Calculated properties

Ca₂Mg₂As₂O (#139), valence-band holes | HSE06 with spin–orbit coupling | maximum PF/τ at 300 K: 13 ×10¹⁰ W/(m K² s) | maximum PF/τ at 600 K: 50 ×10¹⁰ W/(m K² s) | maximum PF/τ at 900 K: 93 ×10¹⁰ W/(m K² s)
Y₂AgAu₃ (#164) | r2SCAN meta-GGA | V_zz at the Ag nucleus: -2.26 ×10²¹ V/m² | silver electric field gradient (EFG) asymmetry parameter: 0.00
ordered PdIn₁.₅Ga₀.₅ (#224) | PET-MAD-S 1.6 (machine-learned potential) | VRH shear modulus G: 16.94 GPa | polycrystalline Young's modulus (Hill): 47.80 GPa | C11: 113.3 GPa | C12: 77.02 GPa | C44: 16.20 GPa | Γ-point frequency of the computational cell's topmost phonon branch: 190.6 1/cm
pentaniobium trisilicide (#140), at 300 kelvin | r2SCAN meta-GGA | upper cut-off frequency enclosing 50% of the integrated spectral thermal conductivity κ(ω) for 100 nm grains: 112 1/cm | upper cut-off frequency enclosing 90% of the integrated spectral thermal conductivity κ(ω) for 100 nm grains: 192 1/cm